Computed values

compound & space group & functional & rms displacement at 298 K (Ba, a) [Å] & rms displacement at 298 K (Ba, b) [Å] & rms displacement at 298 K (Ba, c) [Å] & rms displacement at 298 K (Gd, a) [Å] & rms displacement at 298 K (Gd, b) [Å] & rms displacement at 298 K (Gd, c) [Å] \\
\hline
orthorhombic BaGd2S4 & Pnma & r2SCAN+rVV10 & 0.096 & 0.087 & 0.097 & 0.092 & 0.080 & 0.086 \\